DFT results

Calculations on Sc4BiSb2Te in P2/m with r2SCAN+rVV10 yield an ω_p of 3.42 eV, a v_F,rms of 6.18 ×10⁵ m/s, a ρ_0 × λ of 26.2 ×10⁻¹⁶ Ω m², a minimum plasma frequency of 3.37 eV, a largest principal plasma frequency of 3.47 eV and a figure of merit ρλ along the optimal transport axis of 25.6 ×10⁻¹⁶ Ω m².
With HSE06, we obtain for orthorhombic WSnCu₆Se₄S₄ in No. 44 an atomic volume of 21.6 Å3/atom.